Computed values

WCl4 in P-1 was studied in r²SCAN+U+rVV10, where its volume equals 24.6 A^3/atom.
Within r2SCAN, Ni<sub>6</sub>AuZn<sub>5</sub> in P2/m is found to have an electronic density of states N(E<sub>F</sub>) with SO coupling of 0.34 per eV per atom.
RbNaTl4 in P6/mmm was studied in r2SCAN, where its L* equals 85, its CIELAB a* equals -1, its colour coordinate b* equals 11 and its chroma (C*<sub>ab</sub>) equals 11.
Y<sub>2</sub>Sc<sub>6</sub>O in I4/mmm was studied in r2SCAN, where its Bader partial charge averaged over Y sites equals 0.31 e, its Bader partial charge averaged over Sc sites equals 0.17 e and its Bader partial charge averaged over O sites equals -1.61 e.
La3Ni3Ga2 in Cmcm was studied in r2SCAN, where its La 5d contribution to N(E<sub>F</sub>) in states per eV per La atom equals 0.84, its La 4f contribution to N(E<sub>F</sub>) in states per eV per La atom equals 0.11, its Ni 3d contribution to N(E<sub>F</sub>) in states per eV per Ni atom equals 0.44, its Ga 4s contribution to N(E<sub>F</sub>) in states per eV per Ga atom equals 0.046 and its Ga 4p contribution to N(E<sub>F</sub>) in states per eV per Ga atom equals 0.51.
C16H24B2P2 in P-1 was studied in r²SCAN+rVV10, where its electron effective mass along an axis tilted 2 degrees from [111] equals 1.2 m_0, its electron effective mass along an axis tilted 16 degrees from [11−1] equals 4.5 m_0 and its electron effective mass along an axis tilted 21 degrees from [1−10] equals 5.1 m_0.
Sc<sub>5</sub>Te<sub>2</sub> in Cmcm was studied in r2SCAN, where its electronic density of states N(E<sub>F</sub>) with SO coupling equals 0.78 per eV per atom.
Within r2SCAN, Al4Si in I4/m is found to have a shear modulus μ of 27.1 GPa, a Young's modulus of 74.1 GPa, a negative ratio of transverse to axial strain of 0.36, a crystallographic density D<sub>x</sub> of 2.93 g/cm3, a bulk modulus −V(∂P/∂V) of 91.2 GPa and a universal anisotropy factor A<sub>U</sub> of 1.3.
Within HSE06+BSE, ordered BBr<sub>1.5</sub>I<sub>1.5</sub> in Pm is found to have an exciton binding energy (lowest direct state) of 2.431 eV and a lowest bright exciton energy of 2.792 eV.
Within r²SCAN+U, GdCrTeO<sub>6</sub> in P-31c is found to have a separation of the two highest valence bands in the VBM spin channel of 0.00 eV.
Within PBEsol, a slab cut parallel to the (001) plane of La<sub>4</sub>GeSb (around 9 Å in thickness, indices relative to the ordered structure's axes, outermost Sb exchanged for As) is found to have an average nearest-neighbor distance of 3.001 Å, a thickness t measured between outermost atomic centres of 6.611 Å and a minimum distance d<sub>min</sub> from a substitution site to any atom in the rest of the slab of 2.919 Å.
Within HSE06, RaCrF<sub>4</sub> in I4/mcm is found to have a largest unsigned sphere-projected magnetic moment among chromium sites of 3.05 Bohr magnetons.
Within r2SCAN, Ta<sub>2</sub>Ru<sub>3</sub> in I4/mmm is found to have a mean atoms-in-molecules (AIM) basin volume for Ta of 12.7 Å³ and a mean atoms-in-molecules (AIM) basin volume for Ru of 17.6 Å³.
Ca<sub>2</sub>RhZn<sub>3</sub> in P6<sub>3</sub>/mmc was studied in r2SCAN, where its Bader partial charge averaged over Ca sites equals 1.30 e, its Bader partial charge averaged over Rh sites equals -1.35 e and its Bader partial charge averaged over Zn sites equals -0.42 e.
CaPd<sub>2</sub>P<sub>2</sub> in I4/mmm was studied in r2SCAN, where its root-mean-square displacement of calcium along the c axis at 298 K equals 0.086 Å, its root mean square atomic displacement (Ca, ⊥ c, 298 K) equals 0.093 Å, its root-mean-square displacement of palladium along the c axis at 298 K equals 0.103 Å, its root mean square atomic displacement (Pd, ⊥ c, 298 K) equals 0.101 Å, its root-mean-square displacement of phosphorus along the c axis at 298 K equals 0.076 Å and its root mean square atomic displacement (P, ⊥ c, 298 K) equals 0.084 Å.
Cm<sub>6</sub>HfO<sub>12</sub> in R-3 (evaluated at temperature T = 600 K) was studied in r2SCAN, where its phonon thermal conductivity (κ<sub>ph</sub>) equals 2.8 W m-1 K-1, its isotopically pure lattice thermal conductivity equals 2.8 W m-1 K-1, its lattice thermal conductivity at a crystallite size of 100 nm equals 2.1 W m-1 K-1, its lattice contribution to the thermal diffusivity equals 1.1 mm²/s, its volumetric heat capacity at constant volume equals 2.71 MJ/(m³ K) and its heat-capacity-weighted anharmonic phonon linewidth as a percentage of frequency equals 4.9.
Within r²SCAN+rVV10, SrSnSe<sub>2</sub> in P4/mmm is found to have an energy above the hull (EAH) of 29 meV/atom, an atomisation energy per atom of 4.11 eV atom⁻¹, a crystallographic density D<sub>x</sub> of 5.27 g/cm3 and a ΔE<sub>f</sub> with SOC of -1.398 eV atom⁻¹.
NbMnIrAl in F-43m was studied in r2SCAN, where its B/G equals 1.87, its longitudinal speed of sound equals 6.19 km/s, its transverse wave speed c<sub>T</sub> equals 3.46 km/s, its mean sound velocity v<sub>m</sub> equals 3.85 km/s, its θ<sub>Debye</sub> equals 474 K and its amorphous limit of the lattice thermal conductivity equals 1.2 W m-1 K-1.
Within r²SCAN+U, Ti<sub>3</sub>O<sub>4</sub> in Pmmm is found to have a volume of 10.8 A^3/atom.
HgIn<sub>4</sub>As<sub>4</sub>Se in R3m was studied in r²SCAN with spin–orbit coupling (remark: The undoped crystal's own electrons and holes change the coefficient by 10 μV/K or more up to 10¹⁹ per cm³ at 300 K, up to 10¹⁹ at 600 K and up to 10²⁰ at 900 K, and the second set's often at heavier doping and lower temperature too. Those values, of which some even have their sign reversed, hang on the gap, and on giving electrons and holes the same relaxation time. r2SCAN can close a real gap), where its undoped Seebeck coefficient at 600 K in the density-of-states scattering model equals -44 μV/K and its undoped Seebeck coefficient at 900 K in the density-of-states scattering model equals -36 μV/K.
Na<sub>4</sub>Be<sub>3</sub>O<sub>5</sub> in C2/c was studied in r2SCAN, where its m<sub>e</sub>* equals 0.51 m_0.
Within r2SCAN, Hf<sub>3</sub>SnCN in P-3m1 is found to have an absolute value of eQV_zz/h at the nitrogen nucleus of 0.305 MHz and a highest N NQR frequency of 0.229 MHz.
Within r²SCAN+rVV10 with HSE06 band edges, the MgCl<sub>2</sub>(0001)/BeSe(110) heterojunction is found to have a VBO (MgCl<sub>2</sub> relative to BeSe) of -2.57 eV and a CBO (MgCl<sub>2</sub> relative to BeSe) of 1.09 eV.
Within HSE06 with spin–orbit coupling, Bi2Se3 in P21/m is found to have an intrinsic thermopower at 600 K of -306 μV/K and an intrinsic thermopower at 900 K of -192 μV/K.
Sc<sub>3</sub>Pd in Cmcm was studied in PET-OMat-S (machine-learned potential), where its G<sub>Hill</sub> equals 15.52 GPa, its E<sub>VRH</sub> equals 43.15 GPa, its Poisson's ratio (Voigt–Reuss–Hill average) equals 0.390, its polycrystalline P-wave velocity equals 4.341 km/s, its shear sound speed (polycrystalline) equals 1.842 km/s and its Debye temperature (elastic) equals 221.6 K.
Within r²SCAN+rVV10, C<sub>25</sub>H<sub>32</sub>N<sub>2</sub>O<sub>7</sub> in P1 is found to have a bulk modulus B<sub>0</sub> of 10 GPa.
Zr substituting for Al (site 2 of 2) in CaAl2O4 in P21/m (1 in 8) was studied in HSE06 (remark: doubtful: differences from other cells or methods may come from unequal k-meshes, smearings or other settings), where its maximum site-projected spin moment equals 0.364 Bohr magnetons.
KBiMn<sub>2</sub>Cl<sub>8</sub> in P-1 was studied in r²SCAN+U+rVV10, where its energy above the hull (EAH) equals 74 meV/atom, its crystallographic density D<sub>x</sub> equals 3.28 g/cm3 and its ΔE<sub>f</sub> with SOC equals -1.485 eV atom⁻¹.
Within PBEsol+SOC, Ta<sub>8</sub>MnFeP<sub>2</sub> in P422 (superlattice period 1 + 1) is found to have a D(E) averaged from about 0.4 eV below to about 0.4 eV above E<sub>F</sub> of 0.877 states/eV per atom, a maximum site-projected spin moment of 0.608 Bohr magnetons and a highest atom-resolved orbital moment m<sub>L</sub> in absolute value of 0.047 Bohr magnetons.
Y<sub>12</sub>Pd<sub>6</sub>Al in Im-3 was studied in r2SCAN, where its ħω_p (intraband, unscreened) equals 1.42 eV, its lowest-energy plasmon equals 11.89 eV, its plasmonic quality factor −ε<sub>1</sub>/ε<sub>2</sub> at 633 nm equals 0.19, its total solar absorptance of an opaque surface equals 42 %, its fraction of daylight transmitted by a 10-nm-thick film equals 29 % and its average imaginary part of the interband relative permittivity (800–2500 nm) equals 41.
Within HSE06, CdInPS (11-20) in R3m (top layer CdInPS, then CdInPS, from the bulk band edges) is found to have a surface electron affinity χ of 4.30 eV.
Within r2SCAN, Li<sub>3</sub>LaY<sub>2</sub>Se<sub>6</sub> in C2/m is found to have a one-dimensional rms displacement of Li atoms at 298 K of 0.228 Å, a one-dimensional rms displacement of La atoms at 298 K of 0.106 Å, a one-dimensional rms displacement of Y atoms at 298 K of 0.100 Å and a one-dimensional rms displacement of Se atoms at 298 K of 0.103 Å.